DFT results

When benitoite-type BaTiSi₃O₉ is calculated with r2SCAN, the net moment per formula unit is 0.00 μB.
We ran r2SCAN on Mg₃B₂N₄ [Ccce, #68] and found that its net magnetic moment per formula unit is 0.00 μB.
When HfZr₂Co₃Ni₃Ga₃ [Imm2, #44] is calculated with PBEsol (remark: another spin order may be lower), the net magnetic moment per formula unit is 0.76 μB.
We ran r2SCAN+rVV10 on NaCePu₂Se₄ [P2/m, #10] and found that its total magnetic moment is 0.00 μB per formula unit.
When ZnSiTe3 [C222] is calculated with vdW-DF3-opt2, the total spin moment is 0.00 μB/formula unit.
When Hg₃CdO₄ [I-42m, #121] is calculated with r2SCAN, the net moment per formula unit is 0.00 μB.
We ran PBE+U on BaFe₂TiO₆ [R-3c, #167] and found that its total magnetic moment is 0.00 μB per formula unit.
We ran r2SCAN on Mg₂SnGeN₄ [I-42m, #121] and found that its total magnetic moment is 0.00 μB per formula unit.
We ran HSE06 on NpAu₂Si₂ [I4/mmm, #139] (remark: other calculations of this phase find no net moment) and found that its net moment per formula unit is 3.99 μB.
When Ba₂ZrVS₆ [P-3m1, #164] is calculated with r2SCAN, the net magnetic moment per formula unit is 0.00 μB.
When Mn3Fe2RuAs3 [Amm2] is calculated with PBE, the total magnetic moment is 12.71 μB/formula unit.
We ran HISS on Fe₂PtMnNi₄ [P4/mmm, #123] (remark: another spin order may be lower) and found that its net moment is 13.41 μB per formula unit.
When La₂PtO₅ [C2/m, #12] is calculated with r2SCAN+rVV10, the total spin moment is 0.00 μB per formula unit.
We ran r2SCAN+rVV10 on CsNiPdF₅ [Imma, #74] and found that its net moment per formula unit is 0.00 μB.
We ran r2SCAN on Re₁₆C₅N₃ [P-6m2, #187] and found that its total spin moment is 0.00 μB/formula unit.
We ran r2SCAN on Ag2HgO2 [P43212] and found that its magnetic moment is 0.00 μB per formula unit.
We ran r2SCAN+D4 on Cu₂ZrCl₆ [P1, #1] and found that its total magnetic moment is 0.00 μB per formula unit.
We ran PBE on Ba₂BiNbO₆ [Cmc2₁, #36] and found that its net moment is 0.00 μB per formula unit.
We ran HSE06 on K₂VBr₆ [Fm-3m, #225] (remark: another spin order may be lower) and found that its net moment per formula unit is 1.00 μB.
When MgLa₂Co₂ [Cmmm, #65] is calculated with PBEsol (remark: other calculations of this phase find no net moment), the total magnetic moment is 1.39 μB per formula unit.
We ran PBE on La2MgTiO6 [P21/c] and found that its total magnetic moment is 0.00 μB per formula unit.
We ran PBEsol on half-Heusler TiNiGe and found that its total spin moment is 0.00 μB/formula unit.
When B3 calcium monotelluride is calculated with HSEsol, the total magnetic moment per formula unit is 0.00 μB.
We ran WC on Fe₃Pt₂Ni₃ [P-4m2, #115] (remark: another spin order may be lower) and found that its magnetic moment per formula unit is 11.28 μB.
We ran r2SCAN on FeCoPt₄Ni₄ [P4mm, #99] (remark: another spin order may be lower) and found that its total spin moment is 9.82 μB/formula unit.
When Ca₂PbSnSe₄ [Cmmm, #65] is calculated with r2SCAN+rVV10, the total spin moment is 0.00 μB per formula unit.
We ran HSE06 on Be₂Ge₂As₃P [C2, #5] and found that its magnetic moment is 0.00 μB/formula unit.
When Cu₂TiO₅ [P2₁/m, #11] is calculated with r2SCAN, the total magnetic moment per formula unit is 0.00 μB.
When Ba2AmIrO6 [Fm-3m] is calculated with r2SCAN, the total magnetic moment is 4.0 μB/formula unit.
We ran r2SCAN on ZrGa₂ [Cmmm, #65] and found that its total spin moment is 0.00 μB/formula unit.
When Pb₂Be(BO₃)₂ [C2, #5] is calculated with r2SCAN+rVV10, the net magnetic moment is 0.00 μB/formula unit.
We ran r2SCAN+U on yttrium manganate (YMnO₃) [R3, #146] and found that its magnetic moment per formula unit is 4.0 μB.